Calculations on Cs₂CdI₂Cl₂ (I4/mmm, No. 139) with r²SCAN+rVV10 yield an ab-plane hole mass of 2.7 m₀ and an effective hole mass along the crystallographic c axis of 4.4 m₀.
Calculations on orthorhombic FeGaO3 (Pna21) with r²SCAN+U yield an effective hole mass along the crystallographic c axis of 3.6 m₀, a hole effective mass along [010] of 5.1 m₀ and a m*_h,a of 6.9 m₀.
Calculations on La₃CuSnSe₇ (P6₃, No. 173) with r²SCAN+rVV10 yield an ab-plane hole mass of 1.0 m₀ and an effective hole mass along the crystallographic c axis of 4.2 m₀.
Calculations on C₁₆H₁₁Cl₂NO₄ (P-1, No. 2) with r²SCAN+rVV10 yield a m*_h,a of 4.1 m₀.